{"formula": "film of Ca2In on 6H-SiC (000-1)", "xc": "r²SCAN", "interface energy [J/m²]": 1.35}
{"formula": "film of Mo on BP (001)", "xc": "r²SCAN", "interface energy [J/m²]": 1.15}
{"formula": "film of LaZn5 on ZnO (000-1)", "xc": "r²SCAN", "interface energy [J/m²]": -0.97}
{"formula": "film of HfSi on Si (001), with Bi segregated at the interface", "xc": "r²SCAN", "interface energy [J/m²]": 1.97}
{"formula": "film of ZrRuSi on InAlAs2 (110)", "xc": "r²SCAN", "interface energy [J/m²]": 1.00}
{"formula": "film of ScPd2Ga on 6H-SiC (0001)", "xc": "r²SCAN", "interface energy [J/m²]": 1.49}
{"formula": "film of IrO2 on AlGaN2 (000-1)", "xc": "r²SCAN", "interface energy [J/m²]": -2.16}
{"formula": "film of ZrSi2 on Si (001), with Cl segregated at the interface", "xc": "r²SCAN", "interface energy [J/m²]": 0.74}
{"formula": "film of HfGe on AlGaAs2 (110)", "xc": "r²SCAN", "interface energy [J/m²]": 0.32}
{"formula": "Ni3Sn4 on AlGaAs2(110)", "xc": "r²SCAN", "interface energy [J/m²]": 0.89}
{"formula": "film of NbAu2 on GaAs (110)", "xc": "r²SCAN", "interface energy [J/m²]": 1.17}
{"formula": "Ni3Sn4 on c-BN(110)", "xc": "r²SCAN", "interface energy [J/m²]": 3.66}
{"formula": "film of LaH2 on Ge (001)", "xc": "r²SCAN", "interface energy [J/m²]": -0.18}
{"formula": "film of TiSb2 on Ge (001)", "xc": "r²SCAN", "interface energy [J/m²]": 0.88}
{"formula": "NiSb2 on Ge(110)", "xc": "r²SCAN", "interface energy [J/m²]": 0.87}
{"formula": "film of NiSi on ZnSe (001)", "xc": "r²SCAN", "interface energy [J/m²]": 1.57}
{"formula": "film of V3Pt on InP (110)", "xc": "r²SCAN", "interface energy [J/m²]": 0.88}
{"formula": "film of Sc3RuC4 on Ga2AsP (001)", "xc": "r²SCAN", "interface energy [J/m²]": -0.31}
{"formula": "film of In on Si (111)", "xc": "r²SCAN", "interface energy [J/m²]": 0.419}
{"formula": "film of Ga on H-terminated diamond (111)", "xc": "r²SCAN", "interface energy [J/m²]": -0.26}
{"formula": "Ga on SiGe(110)", "xc": "r²SCAN", "interface energy [J/m²]": 0.810}
{"formula": "film of TiSi on CdZnTe2 (001)", "xc": "r²SCAN", "interface energy [J/m²]": 0.77}
{"formula": "film of Li on AlGaN2 (0001)", "xc": "r²SCAN", "interface energy [J/m²]": 0.21}
{"formula": "HfZn2 on GaN(0001)", "xc": "r²SCAN", "interface energy [J/m²]": 0.09}